With DFT-r2SCAN, we obtain for ilmenite-type zinc metatitanate (R-3) (substrate: sapphire(0001)) a film strain on (0001) sapphire in the best-matching simple epitaxial relationship of 6.1 %, a lattice-mismatch strain for the best symmetry-conserving match to an α-Al2O3(0001) substrate of 6.1 % and an in-plane strain ε at the optimal simple symmetry-retaining epitaxial match with sapphire(0001) of 6.1 %.